Task: estimate the HSE result for gallium-site phosphorus in amorphous InGaZnO₄ (remark: this method failed its lab check; a learned potential made the glass; only 2 of 6 sites gave a value).
Answer: σ of ε(+2/+1) − E_VBM over sites 0.21 eV

Task: estimate the HSE result for Lu on Ti's site in amorphous TiO2 (remark: this method failed its lab check; a learned potential made the glass).
Answer: σ of ε(0/-1) − E_VBM over sites 0.27 eV

Task: estimate the HSE result for substitutional C on the O site (C(O)) in Al₄₀O₆₀ glass (at.%) (remark: this method failed its lab check; a learned potential made the glass).
Answer: σ of ε(+2/+1) − E_VBM over sites 0.24 eV, σ of ε(+1/0) − E_VBM over sites 0.55 eV, σ of ε(0/-1) − E_VBM over sites 0.67 eV, σ of ε(-1/-2) − E_VBM over sites 0.65 eV, σ of ε(+2/0) − E_VBM over sites 0.28 eV and σ of ε(+1/-1) − E_VBM over sites 0.42 eV

Q: What does HSE give for a Zr-on-Al antisite (Zr(Al)) in Zr₁₈.₁₈Al₁₈.₁₈O₆₃.₆₄ glass (at.%) (remark: this method failed its lab check; a learned potential made the glass)?
A: The σ of ε(+1/0) − E_VBM over sites is 0.15 eV, the σ of ε(0/-1) − E_VBM over sites is 0.21 eV and the σ of ε(+1/-1) − E_VBM over sites is 0.09 eV.

Q: What does HSE give for substitutional Bi on the Si site (Bi(Si)) in Si₃₃.₃₃O₆₆.₆₇ glass (at.%) (remark: this method failed its lab check; a learned potential made the glass; HSE06 spreads holes too much in silica; often metastable)?
A: The σ of ε(-1/-2) − E_VBM over sites is 0.55 eV.

Task: estimate the HSE result for Ni on Al's site in amorphous HfAl2O5 (remark: this method failed its lab check; a learned potential made the glass).
Answer: σ of ε(+1/0) − E_VBM over sites 0.31 eV, σ of ε(0/-1) − E_VBM over sites 0.26 eV and σ of ε(-1/-2) − E_VBM over sites 0.41 eV

Task: estimate the HSE result for substitutional Se on the Si site (Se(Si)) in N₅₇.₁₄Si₄₂.₈₆ glass (remark: this method failed its lab check in oxides; a learned potential made the glass).
Answer: σ of ε(+1/0) − E_VBM over sites 0.27 eV and σ of ε(0/-1) − E_VBM over sites 0.56 eV

Task: estimate the HSE result for an O vacancy defect (v(O)) in Zr₁₆.₆₇Si₁₆.₆₇O₆₆.₆₇ glass (at.%) (remark: this method failed its lab check; a learned potential made the glass).
Answer: σ of ε(+2/+1) − E_VBM over sites 0.40 eV, σ of ε(+1/0) − E_VBM over sites 0.43 eV, σ of ε(0/-1) − E_VBM over sites 0.21 eV, σ of ε(-1/-2) − E_VBM over sites 0.42 eV and σ of ε(+2/0) − E_VBM over sites 0.32 eV

Task: estimate the HSE result for substitutional P on the Sc site (P(Sc)) in Sc₄₀O₆₀ glass (at.%) (remark: this method failed its lab check; a learned potential made the glass).
Answer: σ of ε(+2/+1) − E_VBM over sites 0.17 eV, σ of ε(+1/0) − E_VBM over sites 0.25 eV, σ of ε(0/-1) − E_VBM over sites 0.34 eV and σ of ε(+2/0) − E_VBM over sites 0.15 eV

Task: estimate the HSE result for substitutional Mg on the La site (Mg(La)) in La₁₈.₁₈Hf₁₈.₁₈O₆₃.₆₄ glass (at.%) (remark: this method failed its lab check; a learned potential made the glass).
Answer: σ of ε(0/-1) − E_VBM over sites 0.26 eV

Q: What does HSE give for substitutional Au on the Hf site (Au(Hf)) in Hf₃₃.₃₃O₆₆.₆₇ glass (at.%) (remark: this method failed its lab check; a learned potential made the glass)?
A: The σ of ε(0/-1) − E_VBM over sites is 0.24 eV, the σ of ε(-1/-2) − E_VBM over sites is 0.34 eV, the σ of ε(-2/-3) − E_VBM over sites is 0.38 eV and the σ of ε(-1/-3) − E_VBM over sites is 0.35 eV.